Within DFT (r2SCAN), La8IrAg2 (C2/m) is found to have a hyperbolic spectral bandwidth Δ(ħω) of 0.00 eV and an interband ε_2 averaged over 800–2500 nm of 53.

Within DFT (r2SCAN), Zn12Au6Rh (R-3m) is found to have a hyperbolic spectral bandwidth Δ(ħω) of 0.00 eV and an interband ε_2 averaged over 800–2500 nm of 52.

Ga2RhRuLa (I-4m2) was studied in DFT (r2SCAN), where its hyperbolic spectral bandwidth Δ(ħω) equals 0.00 eV and its interband ε_2 averaged over 800–2500 nm equals 40.

InPd5LaP2 (P4/mmm) was studied in DFT (r2SCAN), where its hyperbolic spectral bandwidth Δ(ħω) equals 0.00 eV and its interband ε_2 averaged over 800–2500 nm equals 33.

Within DFT (r2SCAN), Al2PdMg (Cmcm) is found to have a hyperbolic spectral bandwidth Δ(ħω) of 0.00 eV and an interband ε_2 averaged over 800–2500 nm of 37.

Within DFT (r2SCAN), Zr2Ni3 (Cmce) is found to have a hyperbolic spectral bandwidth Δ(ħω) of 0.00 eV and an interband ε_2 averaged over 800–2500 nm of 49.

SnSc6S4 (Cmcm) was studied in DFT (r2SCAN), where its hyperbolic spectral bandwidth Δ(ħω) equals 0.00 eV and its interband ε_2 averaged over 800–2500 nm equals 36.

AgMgScY (P4mm) was studied in DFT (r2SCAN), where its hyperbolic spectral bandwidth Δ(ħω) equals 0.00 eV and its interband ε_2 averaged over 800–2500 nm equals 30.